Computed values

Y2ZnAl3 [Fmmm] | r2SCAN | imaginary part of the interband dielectric function at 3 eV: 16 | imaginary part of the interband dielectric function at 5 eV: 7.4